Calculated properties

| Compound | Space group | Functional | Theoretical minimum direct band gap [eV] |
|---|---|---|---|
| CaI2·2H2O | C2/m, #12 | HSE06 hybrid DFT | 5.19 |